Simulation summary

When Hf2TiN2 [R-3m, No. 166] is calculated with r2SCAN meta-GGA, the crystal density is 11.08 g/cm^3, the formation energy ΔE_cp relative to the most competing phases is 76 meV/atom, the cohesive energy of the solid is 6.96 eV per atom and the density of states at the Fermi energy is 0.32 per eV per atom. When MoCrAs3 [C2/m, No. 12] is calculated with r2SCAN meta-GGA, the crystal density is 7.25 g/cm^3. When Ca2YCu [Cmcm, No. 63] is calculated with r2SCAN meta-GGA, the crystal density is 2.98 g/cm^3, the formation energy ΔE_cp relative to the most competing phases is 37 meV/atom, the cohesive energy of the solid is 3.14 eV per atom and the density of states at the Fermi energy is 1.15 per eV per atom. We ran r2SCAN meta-GGA on Mg2HfZr4TiN8 [I4/mmm, No. 139] and found that its crystal density is 6.90 g/cm^3, its formation energy ΔE_cp relative to the most competing phases is 29 meV/atom, its cohesive energy of the solid is 6.51 eV per atom and its density of states at the Fermi energy is 0.18 per eV per atom. We ran r2SCAN meta-GGA on K8MnGa7O16(OH)4 [P1, No. 1] and found that its crystal density is 3.41 g/cm^3, its formation energy ΔE_cp relative to the most competing phases is 31 meV/atom and its cohesive energy of the solid is 4.19 eV per atom. When Mn3Co3Ga2 [Pmmm, No. 47] is calculated with r2SCAN meta-GGA, the crystal density is 7.82 g/cm^3, the formation energy ΔE_cp relative to the most competing phases is 41 meV/atom, the cohesive energy of the solid is 3.90 eV per atom and the density of states at the Fermi energy is 0.53 per eV per atom. We ran r2SCAN+rVV10 on Ge0.45Te0.39Se0.16 glass (remark: a learned potential made the glass) and found that its mass per unit volume is 5.275 g/cm^3, its Young modulus is 27.342 GPa, its CN_avg is 2.896, its average bond length is 2.630 Å and its E_form is -0.003 eV per atom. We ran r2SCAN+rVV10 on Ge0.33As0.23Se0.44 glass (remark: a learned potential made the glass) and found that its mass per unit volume is 4.616 g/cm^3, its Young modulus is 26.836 GPa, its CN_avg is 2.890, its average bond length is 2.434 Å and its E_form is -0.091 eV per atom. When Fe5Rh3 [Im-3m, No. 229] is calculated with r2SCAN meta-GGA, the crystal density is 9.35 g/cm^3, the formation energy ΔE_cp relative to the most competing phases is -5 meV/atom, the cohesive energy of the solid is 5.17 eV per atom and the density of states at the Fermi energy is 0.27 per eV per atom. We ran r2SCAN meta-GGA on NaSr4GdYAl(BO3)6 [P1, No. 1] and found that its crystal density is 4.39 g/cm^3 and its cohesive energy of the solid is 6.47 eV per atom. We ran r2SCAN meta-GGA on ramsdellite-type titanium dioxide and found that its crystal density is 3.90 g/cm^3, its formation energy ΔE_cp relative to the most competing phases is 57 meV/atom and its cohesive energy of the solid is 6.72 eV per atom. In experiments on it, the density is 3.87 g/cm³ (TiO2-R (ramsdellite)). In experiments on TiO2 (rutile, P42/mnm), the cohesive energy is 6.6 eV per atom. We ran r2SCAN meta-GGA on Ce4PdGa12 [Im-3m, No. 229] and found that its crystal density is 7.52 g/cm^3, its formation energy ΔE_cp relative to the most competing phases is 26 meV/atom, its cohesive energy of the solid is 3.82 eV per atom and its density of states at the Fermi energy is 0.58 per eV per atom. When Co2B2O3Se3 [P-3c1, No. 165] is calculated with r2SCAN+rVV10, the crystal density is 4.51 g/cm^3, the formation energy ΔE_cp relative to the most competing phases is 326 meV/atom, the cohesive energy of the solid is 5.06 eV per atom and the density of states at the Fermi energy is 0.41 per eV per atom. We ran r2SCAN meta-GGA on Mn2CoPo3 [Cmc2_1, No. 36] and found that its crystal density is 7.76 g/cm^3, its formation energy ΔE_cp relative to the most competing phases is 195 meV/atom, its cohesive energy of the solid is 2.97 eV per atom and its density of states at the Fermi energy is 0.23 per eV per atom. When Gd2Ni2O5 [P4/mmm, No. 123] is calculated with r2SCAN+U, the crystal density is 8.18 g/cm^3 and the formation energy ΔE_cp relative to the most competing phases is 276 meV/atom. When rubidium oxide (Rb2O) [P4_2/mnm, No. 136] is calculated with r2SCAN+rVV10, the crystal density is 3.52 g/cm^3 and the cohesive energy of the solid is 2.54 eV per atom. Experiment gives Rb2O (Fm-3m) a density of 4 g/cm³ and a cohesive energy of 2.58 eV per atom (heats of formation).